Simulation summary

We ran GGA-PBEsol on HfPbO₄ (space group Pmmm, orthorhombic) and found that its lowest Γ-point phonon frequency excluding acoustic modes (imaginary reported as negative) is 45.31 cm-1, its isotropically averaged linear thermal expansion coefficient (TEC) at 300 K is 2.115 10⁻⁶/K, its Gruneisen gamma at 300 K is 0.445, its constant-pressure heat capacity at 300 K is 119.52 J/(mol K) and its third-law entropy at 298.15 K is 139.68 J/(mol K).

When SnSi₇ (space group Amm2, orthorhombic) is calculated with r²SCAN, the lowest Γ-point phonon frequency excluding acoustic modes (imaginary reported as negative) is 69.42 cm-1, the isotropically averaged linear thermal expansion coefficient (TEC) at 300 K is 3.273 10⁻⁶/K, the Gruneisen gamma at 300 K is 0.542, the constant-pressure heat capacity at 300 K is 164.32 J/(mol K) and the third-law entropy at 298.15 K is 172.88 J/(mol K).

When MgZnTe2 (space group Cm) is calculated with r2SCAN+rVV10, the vibrational contribution to the entropy at 50 K is 28.0 J/(mol K), the vibrational contribution to the entropy at 100 K is 66.0 J/(mol K), the vibrational contribution to the entropy at 200 K is 122.0 J/(mol K), the vibrational contribution to the entropy at 298 K is 158.8 J/(mol K), the vibrational contribution to the entropy at 600 K is 226.8 J/(mol K) and the vibrational contribution to the entropy at 1000 K is 277.2 J/(mol K).

We ran r2SCAN, harmonic on MnCo₂Al₄ (space group R-3m, rhombohedral) and found that its lattice vibrational entropy (r2SCAN, T = 298 K) is 161.7 J/(mol K), its max. phonon frequency at q = 0 (r2SCAN, without NAC) is 390 cm-1, its phonon ω_min (r2SCAN, negative if imaginary, else 0) is 0 cm-1, its r2SCAN wavenumber of the lowest Γ-point optical phonon (negative when imaginary) is 148 cm-1, its average phonon frequency (r2SCAN) is 258 cm-1 and its r2SCAN ZPE is 48.0 meV/atom.